Q: What does r2SCAN+U give for Ba₂CmMoO₆ (space group No. 2)?
A: The nearest-neighbour Mo–O distance is 1.91 Å, the Cm–O nearest-neighbor distance is 2.30 Å and the nearest-neighbour Ba–O distance is 2.77 Å.

Q: What does PET-OMat-S (machine-learned potential) give for Ti5Au (space group P4/mmm)?
A: The E_f is -0.2 eV per atom.

Q: What does DFT (LDA) give for Hg2Br3I (space group Cm) (at 2 GPa) (remark: doubtful)?
A: The lowest ω_opt(Γ) (< 0 if imaginary) is 24.86 1/cm.

Q: What does DFT-r2SCAN give for Hf₂Pd₉Te (space group No. 123)?
A: The 5p-projected electron count per Te site in the occupied bands is 4.1 and the occupied Te 5p band centre relative to EF is -4.53 eV.

Task: estimate the r2SCAN+rVV10 result for RhPBr2 (space group P3m1).
Answer: bandgap pressure coefficient αP -41.1 meV/GPa, calculated bandgap volume deformation potential αV 1.56 eV, calculated dE_g^dir/d ln V -0.02 eV and hydrostatic bulk modulus 37.9 GPa

Q: What does r2SCAN+rVV10 give for K3RhCl6 (space group P21/c)?
A: The valence-band separation Ev1 − Ev2 is 0.00 eV.

Task: estimate the DFT-PBEsol result for SrPdAg4 (space group F-43m).
Answer: lowest ω_opt(Γ) (< 0 if imaginary) 38.37 1/cm, total EPC strength λ 0.310 and electronic mean free path ℓ at 300 K 11.49 nm

Q: What does DFT-r2SCAN give for Sr₂ZnTiS₅ (space group No. 36)?
A: The average QTAIM charge of Sr is 1.54 e, the average QTAIM charge of Zn is 0.92 e, the average QTAIM charge of Ti is 1.90 e and the average QTAIM charge of S is -1.18 e.